Computed values

When Rb3CuHg2Cl9 (C2/m) is calculated with r²SCAN+U+rVV10, the energy of formation is -1.37 eV per atom.
We ran r²SCAN on La2MnAgAs2O2 (P-4m2) and found that its plasma frequency is 2.01 eV, its rms Fermi velocity is 3.32 ×10⁵ m/s, its resistivity times mean free path is 44.2 ×10⁻¹⁶ Ω m², its lowest plasma frequency is 1.06 eV, its highest plasma frequency is 2.34 eV and its resistivity times mean free path along best axis is 33.1 ×10⁻¹⁶ Ω m².
When CsFeF6 (R-3m) is calculated with r²SCAN, the lowest optical phonon at the zone centre (negative if imaginary) is -36.65 cm⁻¹.
We ran r²SCAN on CaNiOS (Cmc21) and found that its density of states within about 0.4 eV of the Fermi level is 0.793 states/eV per atom.
We ran r²SCAN on Gd3Si2O6Cl5 (C2/m) and found that its largest spin moment within a sphere is 6.89 μB, its mean spin splitting in the top 1 eV of filled states is 0.011 eV, its mean spin splitting in the bottom 1 eV of empty states is 0.002 eV and its best other order less best altermagnet is 0.0 meV per magnetic atom.
We ran TM on Fe10CoPd (C2/m) (remark: doubtful: it includes the strain energy of another functional's geometry) and found that its energy of formation is 0.02 eV per atom.
When Sr6Bi3O2 (I4/mmm) is calculated with r²SCAN+rVV10, the mean on site force constant (Sr) is 74 N/m, the mean on site force constant (Bi) is 63 N/m and the mean on site force constant (O) is 80 N/m.
We ran HSE on Ga2Al8P4Sb5As (C2) (+1% biaxial strain in the (001) plane) and found that its theoretical smallest direct gap is 1.348 eV, its energy relative to the unstrained cell is 1.621 meV/atom and its mean in-plane stress, positive in tension is 1.085 GPa.
When Sc4GeTe4 (C2/m) is calculated with r²SCAN+rVV10, the theoretical band gap is 0.00 eV.
We ran HSE on a complex of Sc substituting for Hf and In substituting for Hf in monoclinic HfO2 (P21/c) and found that its transition level above valence band (0/-1) is 0.59 eV, its transition level below conduction band (0/-1) is 5.10 eV, its transition level above valence band (-1/-2) is 0.92 eV and its transition level below conduction band (-1/-2) is 4.77 eV.
When Rh5Ga2Sb (Pbam) is calculated with r²SCAN, the electrons per atom (filled shells, Sb 5s) is 1.4, the band centre from the Fermi level (filled shells, Sb 5s) is -11.02 eV, the electrons per atom (filled shells, Sb 5p) is 3.0 and the band centre from the Fermi level (filled shells, Sb 5p) is -5.03 eV.
When C18H10Cl2 (P-1) is calculated with r²SCAN+rVV10, the energy of formation is 0.00 eV per atom.
We ran r²SCAN on a neutral Rh-site vacancy in HfRhPdAu (Pmmm) (in the rhodium-rich limit) and found that its unrelaxed formation energy is 2.73 eV and its change of net moment is 0.0 μB.
We ran r²SCAN on Ti4VN4 (I4/m) and found that its unscreened plasma energy of free electrons is 3.57 eV, its least unscreened plasma energy over polarisations is 3.51 eV, its lowest plasmon is 13.35 eV, its plasmonic quality −ε1/ε2 at 633 nm is 0.33, its sunlight absorbed by an opaque piece is 38 % and its daylight through a 10 nm film is 24 %.
When interstitial Tm in Tm3B5O12 (Pmna) is calculated with r²SCAN with HSE06 band edges (remark: 4f levels left out), the transition level above valence band (0/-1) is 6.50 eV and the transition level below conduction band (0/-1) is 0.67 eV.
When CaZrNi2As2 (P63/mmc) is calculated with r²SCAN, the interband ε2 (0.5 eV) is 24, the interband ε2 (0.75 eV) is 22, the interband ε2 (1 eV) is 16, the interband ε2 (1.25 eV) is 15, the interband ε2 (1.5 eV) is 15 and the interband ε2 (2 eV) is 12.
We ran r²SCAN+rVV10 on a rhombohedral NiS(11-20)/cubic BaF2(111) stack and found that its shortest distance across is 2.01 Å.
We ran r²SCAN on Sr2AuIn6 (P-3m1) and found that its states at the Fermi level is 0.45 per eV per atom.
We ran r²SCAN on Ni4Sb (I4/m) and found that its volume is 12.1 Å³ per atom.
When CsV(SO4)2 (R-3) is calculated with r²SCAN+U, the energy above hull is 0.0 meV/atom and the density is 3.42 g/cm³.
We ran r²SCAN on Heusler ScCu2Al and found that its share of the positive part of the expansion at 300 K that modes with a negative Grüneisen parameter cancel, by r2SCAN is 0.00 %, its mean linear thermal expansion at 300 K in the full quasi-harmonic approximation by r2SCAN is 15.1 10⁻⁶/K and its mismatch between 8 × 10⁻⁶/K and the mean linear thermal expansion from 300 to 1000 K by r2SCAN is 6.81 10⁻⁶/K.
When CaCuCrSe3 (P21/m) is calculated with r²SCAN, the field gradient Vzz (Ca) is 1.09 ×10²¹ V/m², the field gradient's asymmetry (Ca) is 0.08, the quadrupole coupling size (Ca) is 1.07 MHz, the highest NQR line (Ca) is 0.230 MHz, the field gradient Vzz (Cu) is -1.01 ×10²¹ V/m² and the field gradient's asymmetry (Cu) is 0.83.
When NaSr2IrO6 (P21/c) is calculated with HSE, the sizes of the largest moments within atomic spheres (Ir) is 0.80 μB and the sizes of the largest moments within atomic spheres (O) is 0.20 μB.
We ran r²SCAN on Sr2Pd2GaAl (Ibam) and found that its electrons per atom (filled shells, Pd 4d) is 9.5, its band centre from the Fermi level (filled shells, Pd 4d) is -3.36 eV, its electrons per atom (filled shells, Ga 4s) is 1.4, its band centre from the Fermi level (filled shells, Ga 4s) is -6.16 eV, its electrons per atom (filled shells, Ga 4p) is 2.3 and its band centre from the Fermi level (filled shells, Ga 4p) is -2.79 eV.
We ran r²SCAN with HSE06 band edges on Ti on Al's site in LiAlSi2O6 (C2/c) and found that its transition level above valence band (+1/0) is 4.13 eV, its transition level below conduction band (+1/0) is 3.41 eV, its transition level above valence band (0/-1) is 6.19 eV, its transition level below conduction band (0/-1) is 1.35 eV and its transition level above valence band (-1/-3) is 6.99 eV.
We ran r²SCAN+rVV10 on Tm2CBrCl (P3m1) and found that its mean electron mass is 0.48 electron masses.
When the (11-21) surface plane of SmZnTl (P63/mmc) (ZnTl-terminated, with Sm beneath) is calculated with r²SCAN, the work function is 3.94 eV.
When K2CeYO4 (P2/m) is calculated with r²SCAN+U, the largest spin moment within a sphere is 0.92 μB.
We ran HSE06 with spin–orbit coupling on p-type conduction in Ca2MgAl2Si3O12 (P1) (remark: The holes are so heavy that they may hop rather than move in bands, which the calculation assumes) and found that its Seebeck coefficient at 300 K (doping 1e+18 per cm³) is 806 μV/K, its Seebeck coefficient at 300 K (doping 1e+19 per cm³) is 608 μV/K, its Seebeck coefficient at 300 K (doping 1e+20 per cm³) is 409 μV/K and its Seebeck coefficient at 300 K (doping 1e+21 per cm³) is 208 μV/K.
We ran r²SCAN+rVV10 on Cs5As2Br12 (R-3m) (temp. 300 K) and found that its frequency below which heat is carried in 100 nm grains (50%) is 19 cm-1 and its frequency below which heat is carried in 100 nm grains (90%) is 74 cm-1.
When Na2MoF8 (P1) is calculated with r²SCAN, the energy of formation is -2.82 eV per atom.
When LaLuCu2O2S2 (P4mm) is calculated with r²SCAN shifted to the HSE06 gap, the refractive index at long wavelengths is 2.53, the electronic permittivity is 6.40, the refractive index at 589 nm is 2.70, the birefringence at long wavelengths is 0.114, the birefringence at 589 nm is 0.174 and the onset of direct absorption at 1 per μm is 2.49 eV.